the study of adsorption in HSE06+D4 (starting from r2SCAN's structures) gives the (010) surface of LaBi2CuO4Br2 (C222) an adsorption energy of CO by HSE06+D4 of -0.85 eV. HSE06 hybrid DFT gives KScSSe (R3m) a calculated band gap of 2.49 eV. BEEF-vdW gives TiPt2S2Se4 (P3m1) (2 GPa) a volume of 21.1 Å³/atom. r2SCAN meta-GGA predicts that ScHf3Pt4 (Pm) has a wavelength (dip in reflectance) of 670 nm and a reflectance (dip in reflectance) of 45 %. r2SCAN + SOC predicts that mobile holes (h⁺) in CuRhS2 (R-3m) (remark: The undoped crystal's own electrons and holes change the coefficient by 10 μV/K or more up to 10¹⁸ per cm³ at 600 K and up to 10¹⁹ at 900 K, and the second set's often at heavier doping and lower temperature too. Those values, of which some even have their sign reversed, hang on the gap, and on giving electrons and holes the same relaxation time. r2SCAN usually makes a gap too narrow. HSE06 gives these bands a gap of 1.65 eV) has a Seebeck coefficient at 600 K (doping 1e+18 per cm³) of 748 μV/K, a Seebeck coefficient at 600 K (doping 1e+19 per cm³) of 573 μV/K, a Seebeck coefficient at 600 K (doping 1e+20 per cm³) of 375 μV/K and a Seebeck coefficient at 600 K (doping 1e+21 per cm³) of 179 μV/K. r2SCAN + SOC gives CB electrons in Hg3S2F2 (I2_13) a Seebeck coefficient at 900 K (doping 1e+18 per cm³) of -506 μV/K, a Seebeck coefficient at 900 K (doping 1e+19 per cm³) of -310 μV/K and a Seebeck coefficient at 900 K (doping 1e+20 per cm³) of -135 μV/K. r2SCAN meta-GGA gives CsAgF3 (I4/mcm) (at 300 K) a frequency below which heat is carried in 100 nm grains (50%) of 61 cm-1 and a frequency below which heat is carried in 100 nm grains (90%) of 293 cm-1. r2SCAN meta-GGA gives AgCu2SbTe4 (I-42m) a density of states within about 0.2 eV of the Fermi level of 0.167 states/eV per atom, a shear modulus (Hill average) of 18.03 GPa, a Young's modulus (Hill average) of 48.26 GPa, an elastic constant C11 of 64.45 GPa, an elastic constant C12 of 42.91 GPa and an elastic constant C13 of 41.89 GPa. r2SCAN + SOC gives holes in SiTe2 (I-42d) (remark: The undoped crystal's own electrons and holes change the coefficient by 10 μV/K or more up to 10¹⁸ per cm³ at 900 K, and the second set's often at heavier doping and lower temperature too. Those values hang on the gap, and on giving electrons and holes the same relaxation time. r2SCAN usually makes a gap too narrow. HSE06 gives these bands a gap of 1.35 eV) a Seebeck coefficient at 300 K (doping 1e+18 per cm³) of 410 μV/K, a Seebeck coefficient at 300 K (doping 1e+19 per cm³) of 220 μV/K, a Seebeck coefficient at 300 K (doping 1e+20 per cm³) of 87 μV/K and a Seebeck coefficient at 300 K (doping 1e+21 per cm³) of 59 μV/K. r2SCAN+U+rVV10 predicts that MnGa2Br4Cl4 (C2/m) has an electron mass (at 10° from the normal to the bc plane) of 0.43 m_e, an electron mass (at 10° from c) of 0.71 m_e and an electron mass (along b) of 0.80 m_e. HSE06 hybrid DFT predicts that Pb2SnTi3O9 (P4/mmm) (4 GPa) has a calculated band gap of 2.28 eV. r2SCAN+rVV10 predicts that MnIrSe4 (P2/m) has a states at Fermi level with spin-orbit coupling of 0.37 per eV per atom. r2SCAN meta-GGA gives Ta8B11 (Imm2) an interband ε2 (0.5 eV) of 67, an interband ε2 (0.75 eV) of 47, an interband ε2 (1 eV) of 35, an interband ε2 (1.25 eV) of 26, an interband ε2 (1.5 eV) of 24 and an interband ε2 (2 eV) of 21. r2SCAN meta-GGA predicts that amorphous Ni63Si28Cu9 (remark: a learned potential made the glass; some cells are partly ordered; this method failed its lab check) has a total thermal conductivity at 300 K of 7.16 W/(m K), an electronic thermal conductivity at 300 K of 6.33 W/(m K) and a vibrational thermal conductivity at 300 K of 0.83 W/(m K). r2SCAN meta-GGA gives BaAl2O4 (P2_12_12_1) a mean Bader basin volume (Ba) of 25.4 Å³, a mean Bader basin volume (Al) of 3.5 Å³ and a mean Bader basin volume (O) of 17.8 Å³. r2SCAN+rVV10 predicts that SnGe3Te4 (R3m) (at 300 K) has a lattice thermal conductivity (a) of 2.5 W/(m K), a lattice thermal conductivity (b) of 2.5 W/(m K) and a lattice thermal conductivity (c) of 2.0 W/(m K).